Calculated properties

Q: What does HSE06, with a core hole give for NbCuO3 in C2/m?
A: The largest O 1s core-level shift between sites in HSE06 is 0.11 eV.